Simulation summary

orthorhombic Na3 O1 P1 S3 (Cmc2$_{1}$), neutral oxygen self-interstitial, 32-atom cell / HSE06 / theoretical largest spacing between adjacent energy levels near the Fermi level 4.173 eV / theoretical electronic gap between occupied and empty levels 4.173 eV
orthorhombic Nb1 Rh2 W3 (Fmm2) / BEEF-vdW / ΔE$_{f}$ 0.1 eV/atom
orthorhombic Ca1 Ge2 Ni1 (Cmcm), neutral germanium vacancy, site 4c at 0 0.75 0.25, Ge-rich / r²SCAN / E$_{f}$ (unrelaxed) 1.70 eV / change in total magnetic moment 0.0 μ_B
trigonal Be1 Cd1 Hg1 Se3 (P3m1), +0.5% biaxial strain in the (0001) plane / PBEsol / theoretical band-gap energy 0.3 eV
La6GeSe3S2 (C2/m) / r2SCAN+rVV10 / nearest-neighbour La–S distance 2.95 angstrom / nearest-neighbour La–Ge distance 2.98 angstrom / nearest-neighbour La–Se distance 3.06 angstrom
alpha-UO$_{3}$ (P-3m1) / r2SCAN+rVV10 / net magnetization 0.0 μ_B/atom
tetragonal CrB (I4$_{1}$/amd) / PBEsol+DMFT / largest persistent d-electron local moment in the paramagnet 0.164 μ_B / largest instantaneous d-shell magnetic moment 1.862 μ_B / mass enhancement m*/m 1.233
rhombohedral B2 Ni7 Y3 (R-3m) / r²SCAN / ε$_{2}$ at 0.5 eV excluding the intraband (Drude) term 65 / ε$_{2}$ at 0.75 eV excluding the intraband (Drude) term 36 / ε$_{2}$ at 1 eV excluding the intraband (Drude) term 44 / ε$_{2}$ at 1.25 eV excluding the intraband (Drude) term 31 / ε$_{2}$ at 1.5 eV excluding the intraband (Drude) term 24 / ε$_{2}$ at 2 eV excluding the intraband (Drude) term 19
tetragonal Ir4 Sc1 Y3 (P4/mmm) / r²SCAN / elastic constant C$_{11}$ 209 GPa / elastic constant C$_{12}$ 94.7 GPa / elastic constant C$_{13}$ 130 GPa / elastic constant C$_{33}$ 211 GPa / elastic constant C$_{44}$ 63.0 GPa / elastic constant C$_{66}$ 58.8 GPa
rhombohedral Br8 Cs3 Na3 Pb1 (R-3m) / r2SCAN+rVV10 / V$_{zz}$(Cs) -10.3 ×10²¹ V/m² / η$_{Q}$(Cs) 0.56 / magnitude of C$_{Q}$(Cs) 0.854 MHz / highest Cs NQR frequency 0.177 MHz / V$_{zz}$(Na) 0.156 ×10²¹ V/m² / η$_{Q}$(Na) 0.87
HfO$_{2}$ (001) (Pbca)/Bi$_{4}$Si$_{3}$O$_{12}$ (100) heterojunction / r2SCAN+rVV10 with HSE06 band edges / ΔE$_{v}$ (HfO$_{2}$ relative to Bi$_{4}$Si$_{3}$O$_{12}$) -1.00 eV
monoclinic Cd1 Mg1 S1 Se1 (Cm) / TM / conduction-band effective mass 0.19 m_e
rhombohedral Br1 I1 N2 Sr4 (R-3m) / r²SCAN / net magnetization 0.0 μ_B/atom
orthorhombic Mn3 Pd1 (Imm2) / MACE-MPA-0 (machine-learned potential) / isotropic shear modulus μ (Hill approximation) 48.91 GPa / isotropic Young's modulus in the Voigt–Reuss–Hill (VRH) scheme 124.4 GPa / ν$_{H}$ 0.272 / aggregate compressional wave velocity V$_{P}$ 4.348 km s⁻¹ / polycrystalline transverse sound velocity 2.433 km s⁻¹ / Debye temperature from elastic wave velocities 337.6 K
trigonal Br6 K1 La1 Pu1 (P-31c) / r2SCAN+rVV10 / μ_La 0.09 μ_B / μ_Pu 5.44 μ_B
Y2Se3 (C2/m), +3% biaxial strain in the (001) plane, other dimensions held / r²SCAN / lowest zone-center optical phonon frequency (negative if imaginary) 67.72 cm^-1
triclinic Hf3 O12 Sr4 Ti1 (P-1), electrons / r2SCAN + SOC / S at carrier concentration 1e+18 cm⁻³ and T = 300 K -547 μV K⁻¹ / S at carrier concentration 1e+19 cm⁻³ and T = 300 K -349 μV K⁻¹ / S at carrier concentration 1e+20 cm⁻³ and T = 300 K -153 μV K⁻¹ / S at carrier concentration 1e+21 cm⁻³ and T = 300 K -22 μV K⁻¹
Ba2Ca4TiO8 (I4/mmm) / PBEsol / theoretical band-gap energy 2.5 eV
triclinic C1 F5 N1 S2 (P-1), +2% biaxial strain in the (100) plane, other dimensions held / HSE06+D3 (remark: doubtful: two programs disagree under rev-vdW-DF2) / conduction-band effective mass 4.31 m_e
AuCu3 (P63/mmc), on the lattice of PdCu3 / HSE06 / theoretical band-gap energy 0.0 eV [experimental value: unstrained AuCu3 (Fm-3m): band gap = 0 eV (a metal, no gap)]
tetragonal GeO$_{2}$ (110)/Ba$_{2}$In$_{2}$O$_{5}$ (100) heterojunction / r2SCAN+rVV10 with HSE06 band edges / ΔE$_{v}$ (GeO$_{2}$ relative to Ba$_{2}$In$_{2}$O$_{5}$) -3.00 eV / ΔE$_{c}$ (GeO$_{2}$ relative to Ba$_{2}$In$_{2}$O$_{5}$) -1.43 eV
Y3ScZn2 (P4/mmm) / r²SCAN / total magnon bandwidth W$_{mag}$ 313 meV
CaTi3O(PO4)3 (P21/m) / r2SCAN+U / valence band edge splitting ΔE$_{v}$ between spin channels 0.13 eV / absolute difference between majority- and minority-spin CBM energies 0.59 eV
tetragonal Mn2 Nb1 Zr1 (P4/mmm) / r²SCAN / λ at the reflectance dip 400 nm / minimum reflectance of the dip 44 %